Simulation summary

Formula; Symmetry; Case; Functional; Remark; Result
AgIn2PSe2; I-4m2; +1% biaxial strain in the (001) plane; LDA; -; lowest optical phonon at the zone centre (negative if imaginary) 29.39 cm⁻¹
monoclinic ordered Cd₀.₂₅Zn₀.₇₅Se; No. 6; -; GGA-PBEsol; -; lowest optical phonon at the zone centre (negative if imaginary) 37.70 cm⁻¹
tetragonal titanium nitride Ti₄N₅; No. 87; -; GGA-PBEsol; -; lowest optical phonon at the zone centre (negative if imaginary) 134.8 cm⁻¹
trigonal rhodium gallium germanide Rh₂Ga₂Ge; No. 164; -; HSE; -; lowest optical phonon at the zone centre (negative if imaginary) 122.2 cm⁻¹
tetragonal ordered SnS₀.₄Se₀.₆; No. 139; -; PET-MAD-S 1.6 (machine-learned potential); -; lowest optical phonon at the zone centre (negative if imaginary) -103.3 cm⁻¹
triclinic barium bismuth selenide BaBiSe₃; No. 2; -; MACE-MPA-0 (machine-learned potential); -; lowest optical phonon at the zone centre (negative if imaginary) -117.7 cm⁻¹
rhombohedral Na₃SbTe₃; No. 160; -; MACE-MPA-0 (machine-learned potential); doubtful: it relaxed to a cell whose proportions differ from the given one's by over 8%; lowest optical phonon at the zone centre (negative if imaginary) 46.74 cm⁻¹
trigonal Hf₃C₂F; No. 164; at the lattice parameters of Hf₃C₂N; HSE; -; lowest optical phonon at the zone centre (negative if imaginary) 105.3 cm⁻¹
rhombohedral BiAs₃S₂Te₄; No. 160; at the lattice parameters of BiSb₃S₂Te₄; rVV10; -; lowest optical phonon at the zone centre (negative if imaginary) -113.8 cm⁻¹
trigonal Zr₂SnS₅Se; No. 156; at 2 GPa; r²SCAN+D3(BJ); -; lowest optical phonon at the zone centre (negative if imaginary) 30.91 cm⁻¹
tetragonal calcium nickel silver silicide CaNiAgSi₂; No. 119; -; PET-OMat-S (machine-learned potential); -; lowest optical phonon at the zone centre (negative if imaginary) 115.0 cm⁻¹
tetragonal digallium pentatelluride (Ga₂Te₅); No. 87; uniaxial strain ∥ [100]: +2.25%; HSE; -; lowest optical phonon at the zone centre (negative if imaginary) 63.29 cm⁻¹
TaMo8; I4/mmm; -; SevenNet-0 (machine-learned potential); -; lowest optical phonon at the zone centre (negative if imaginary) 76.51 cm⁻¹
hexagonal lanthanum nickel antimonide LaNiSb; No. 194; -; HSE; -; lowest optical phonon at the zone centre (negative if imaginary) 42.27 cm⁻¹
Mo2Si3C5; R3m; -0.5% uniaxial strain along [0001]; SevenNet-l3i5 (machine-learned potential); -; lowest optical phonon at the zone centre (negative if imaginary) 60.42 cm⁻¹
NaCaLaBr6; P3; -; GGA-PBEsol; -; "lowest optical phonon at the zone centre (negative if imaginary) 46.81 cm⁻¹; mean electronic relative permittivity 4.283; long-wavelength refractive index (mean over directions) 2.070; birefringence (extraordinary less ordinary index) 0.046"
hexagonal Sb₂Te; No. 164; -0.75% (101̄0) biaxial strain; r²SCAN+D3(BJ); -; lowest optical phonon at the zone centre (negative if imaginary) 25.62 cm⁻¹
rhombohedral scandium hafnium nitride ScHfN₂; No. 166; -; r²SCAN; -; "lowest optical phonon at the zone centre (negative if imaginary) 182.7 cm⁻¹; resistivity from phonons at 300 K (in the basal plane) 10.86 μΩ cm; resistivity from phonons at 300 K (along c) 10.89 μΩ cm; electron-phonon coupling constant λ 0.437; electrons' mean free path at 300 K 9.836 nm"
tetragonal copper silicide Cu₄Si; No. 121; -; PET-OMat-S (machine-learned potential); -; lowest optical phonon at the zone centre (negative if imaginary) 58.15 cm⁻¹
orthorhombic ordered Cd₀.₂Mg₀.₈Se₀.₈Te₀.₂; No. 44; -; r²SCAN; -; lowest optical phonon at the zone centre (negative if imaginary) 37.22 cm⁻¹
rhombohedral ordered Ga₀.₂₅Al₀.₇₅P₀.₂₅Sb₀.₇₅; No. 160; -; GGA-PBEsol; -; lowest optical phonon at the zone centre (negative if imaginary) 41.40 cm⁻¹
tetragonal intermetallic ScTiZr₆Cu₄; No. 107; +2.4% (001) biaxial strain, out-of-plane dimension fixed; r²SCAN; -; lowest optical phonon at the zone centre (negative if imaginary) 59.94 cm⁻¹
monoclinic intermetallic Zr₂NiSn; No. 11; -; r²SCAN; -; lowest optical phonon at the zone centre (negative if imaginary) 66.91 cm⁻¹
cubic K₂YO₆I; No. 225; +3% (001) biaxial strain, out-of-plane dimension fixed; r²SCAN; -; lowest optical phonon at the zone centre (negative if imaginary) 112.2 cm⁻¹
tetragonal strontium silver gallium germanide SrAgGaGe₂; No. 119; -; GGA-PBEsol; -; lowest optical phonon at the zone centre (negative if imaginary) -53.08 cm⁻¹
Ca2GaAl; R3m; on the lattice of Ba2GaAl; HSE06+D3(BJ); doubtful: differences from other cells or methods may come from unequal k-meshes, smearings or other settings; lowest optical phonon at the zone centre (negative if imaginary) 50.17 cm⁻¹
trigonal intermetallic MoPt₂Au₂; No. 164; uniaxial strain ∥ [11̄00]: -1%; EAM (force field); -; lowest optical phonon at the zone centre (negative if imaginary) 27.97 cm⁻¹
Pd3Cu; Pm-3m; -; r²SCAN; -; "lowest optical phonon at the zone centre (negative if imaginary) 147.0 cm⁻¹; electron-phonon coupling constant λ 0.301; electrons' mean free path at 300 K 17.28 nm"
tetragonal barium copper gallium silicide BaCuGaSi₂; No. 119; -; GGA-PBEsol; -; lowest optical phonon at the zone centre (negative if imaginary) 43.90 cm⁻¹
tetragonal zinc hafnium antimonide ZnHfSb; No. 129; -; r²SCAN; -; lowest optical phonon at the zone centre (negative if imaginary) 84.96 cm⁻¹
tetragonal titanium cobalt silicide TiCoSi; No. 129; -; BEEF-vdW; -; lowest optical phonon at the zone centre (negative if imaginary) 163.6 cm⁻¹
trigonal hafnium titanium telluride HfTi₂Te₆; No. 162; -2% (0001) biaxial strain; rVV10; -; lowest optical phonon at the zone centre (negative if imaginary) 68.06 cm⁻¹